First-principles data

formula & symmetry & theory & result \\
\hline
In$_{6}$NBr$_{3}$ & Fm-3m, #225 & PBE+D4 & unit cell volume 1337 Å³; number of atoms in the cell 40 \\
SrV$_{6}$O$_{11}$ & Ama2, #40 & r²SCAN+U & unit cell volume 763.9 Å³; number of atoms in the cell 72 \\
HgCd$_{2}$S$_{2}$Te & P3m1, #156 & PET-OMAD-S (machine-learned potential) & unit cell volume (Z = 2) 333.9 Å³ \\
Hf$_{2}$Nb$_{3}$Al$_{2}$Si$_{2}$ & Pnma, #62 & r²SCAN & unit cell volume (Z = 4) 619.2 Å³ \\
Bi$_{2}$SeS$_{2}$ & R-3m, #166 & r²SCAN+rVV10 & unit cell volume (hexagonal axes) 407.2 Å³; number of formula units Z 3; volume per atom 27.15 Å³ \\
ZrPb$_{2}$ & I4/mcm, #140 & r²SCAN & unit cell volume (12 atoms) 339.4 Å³ \\
Zr$_{3}$TaC$_{4}$ & C2/m, #12 & r²SCAN & unit cell volume 200.0 Å³; number of formula units Z 2; volume per atom 12.50 Å³ \\
AcPdN & P4$_{2}$/mmc, #131 & r²SCAN & unit cell volume 119.0 Å³; number of formula units Z 2 \\
tetragonal YOCl & P4/nmm & r²SCAN & unit cell volume (Z = 2) 101.6 Å³ \\
VNb$_{2}$CN$_{2}$ & P-3m1, #164 & MACE-MPA-0 (machine-learned potential) & unit cell volume 61.92 Å³; number of atoms in the cell 6 \\
AgInNCl & R3m, #160 & PBE+D3(BJ) & unit cell volume (hexagonal axes, Z = 3) 208.3 Å³ \\
potassium bisulfide (KHS) & I4/m, #87 & r²SCAN & unit cell volume 491.9 Å³; number of atoms in the cell 24 \\